DFT results

* W2Ag (space group Fmmm): EAM (force field) volume of the unit cell (12 atoms) 202.0 Å³
* V2Fe (space group No. 63): DFT (PBEsol) cell volume 141.2 Å³, number of atoms in the cell 12
* ordered Mg0.5Cd0.5Co2O4 (space group No. 216): DFT (PBE) unit cell volume 574.2 Å³, number of atoms in the cell 56
* Ge7Sb (space group R3m): HSEsol conventional cell volume (hexagonal axes) 475.9 Å³, number of atoms in the cell 24, volume per atom 19.83 Å³
* Ga2MnGeTe5 (space group No. 156): rev-vdW-DF2 conventional cell volume (9 atoms) 238.3 Å³
* MgPbCdO2ICl (space group No. 8): r²SCAN+rVV10 unit cell volume (Z = 2) 297.3 Å³
* YAgTe2 (space group No. 156): optB86b-vdW unit cell volume (Z = 1) 125.4 Å³
* M'-yttrium tantalate (space group No. 13): BEEF-vdW volume of the unit cell (Z = 2) 152.4 Å³
* Sc6Co3InGa2 (space group No. 65): PET-OMat-S (machine-learned potential) unit cell volume 426.0 Å³, number of atoms in the cell 24
* B3 beryllium telluride: DFT (PBEsol) volume of the unit cell 176.8 Å³, number of atoms in the cell 8
* Cu2MgTe2 (space group P-3m1): DFT (r2SCAN) conventional cell volume (Z = 1) 109.1 Å³
* TiMoN2 (space group No. 164): DFT (PBEsol) unit cell volume 38.45 Å³, number of formula units Z 1, volume per atom 9.612 Å³
* ZnAgRhH6 (space group F-43m): optB88-vdW volume of the conventional unit cell 307.0 Å³, number of atoms in the cell 36
* Nb3B4 (space group No. 71): DFT (LDA) unit cell volume 141.6 Å³, number of atoms in the cell 14
* SbAlPAs (space group P3m1): DFT (r2SCAN) volume of the conventional unit cell (Z = 3) 330.8 Å³
* IrCoSi2 (space group No. 4): PET-OMat-S (machine-learned potential) unit cell volume (Z = 2) 98.54 Å³, volume per atom 12.32 Å³